crystal & space group & case & method & remark & result \\
\hline
CrIn4Cl7 & C2/m & - & r2SCAN+U+rVV10 & - & electronic density of states at the Fermi level N(EF) 0.25 per eV per atom \\
IrNb3S8 & C2/c & - & HSE & - & theoretical fundamental gap including spin–orbit effects 0.00 eV \\
stannite copper cobalt tin sulfide & - & - & r²SCAN & - & cohesive energy per atom 3.90 eV per atom \\
C14H12BF2NO2 & Cc & - & r2SCAN+rVV10 & - & C 2p electron count per atom (filled states) 2.7; band center ε_2p − E_VBM of occupied C states -5.09 eV; H 1s electron count per atom (filled states) 0.7; band center ε_1s − E_VBM of occupied H states -5.86 eV; B 2p electron count per atom (filled states) 1.0; band center ε_2p − E_VBM of occupied B states -7.40 eV \\
Cu2AuSbS4 & I-42m & -1% uniaxial strain along [001] & r²SCAN & - & near-Fermi-level density of states (DOS, window half-width ≈ 0.2 eV) 0.083 states/eV per atom; strain energy 0.249 meV atom⁻¹; uniaxial stress (tension positive) -0.413 GPa \\
ErRhGe & Pnma & - & r²SCAN & - & spectral reflectance R(λ) at 450 nm 43 %; spectral reflectance R(λ) at 550 nm 46 %; spectral reflectance R(λ) at 633 nm 42 %; spectral reflectance R(λ) at 650 nm 42 % \\
GaIn2La3 & P-3m1 & +1.5% uniaxial strain along [11-20], other dimensions held & GGA-PBEsol & without LO-TO splitting & maximum zone-center phonon frequency (no LO-TO splitting) 144 cm^-1 \\
SrHf4P6O24 & R-3 & - & r²SCAN & - & K0 64 GPa \\